Computed values

With revTPSS, we obtain for trigonal Cr4Mn3AlB16 (space group P3m1, #156) a unit cell volume of 188.4 Å³ and a number of formula units Z of 1.
With r²SCAN, we obtain for tetragonal AgInGeSe4 (space group I-4, #82) a unit-cell volume (14 atoms) of 373.8 Å³.
With r²SCAN, we obtain for cubic Ag2Sb (space group Fm-3m, #225) a cell volume of 278.7 Å³ and a number of formula units Z of 4.
Calculations on orthorhombic Co2NiAgAl4 (space group Pmmm, #47) with PBEsol yield a conventional cell volume of 100.2 Å³ and a number of atoms in the cell of 8.
With CHGNet 0.3.0 (machine-learned potential), we obtain for monoclinic Fe3Se4 (space group C2/m, #12) a conventional cell volume of 232.3 Å³, a number of atoms in the cell of 14 and a volume per atom of 16.59 Å³.
With HSE06, we obtain for Ba4SrTe5 (space group I4/mmm) a volume of the conventional unit cell of 850.8 Å³ and a number of formula units Z of 2.
With SevenNet-0 (machine-learned potential), we obtain for orthorhombic Pd6InGe (space group Fmmm, #69) a cell volume (Z = 4) of 512.2 Å³.
Calculations on monoclinic Na2Tl2CoF6 (space group C2/m, #12) with r²SCAN+U yield a volume of the unit cell of 357.3 Å³, a number of atoms in the cell of 22 and a volume per atom of 16.24 Å³.
With rVV10, we obtain for cubic RhNi3 (space group Pm-3m, #221) a volume of the unit cell of 48.34 Å³ and a number of formula units Z of 1.
With PBEsol, we obtain for trigonal TaSi3C2Ge2 (space group P3m1, #156) a unit-cell volume of 113.4 Å³, a number of formula units Z of 1 and a volume per atom of 14.17 Å³.
With r²SCAN+rVV10, we obtain for triclinic C20H16MnN6O10 (space group P-1, #2) a unit-cell volume of 492.9 Å³ and a number of formula units Z of 1.
Calculations on KTl3Cr2V2Cl10F2 (space group P1) with r²SCAN yield a unit cell volume of 492.2 Å³ and a number of atoms in the cell of 20.
With BEEF-vdW, we obtain for orthorhombic CaPd2GeP (space group Fmm2, #42) a unit cell volume (20 atoms) of 368.6 Å³.
With r²SCAN, we obtain for orthorhombic ScFeCo (space group Imma, #74) a unit cell volume of 171.2 Å³ and a number of formula units Z of 4.
With PBEsol, we obtain for willemite-II Si3N4 (space group I-43d) a unit cell volume (28 atoms) of 269.2 Å³.
With r²SCAN+D4, we obtain for orthorhombic As3PS3 (space group Pnma, #62) a unit cell volume of 727.2 Å³ and a number of formula units Z of 4.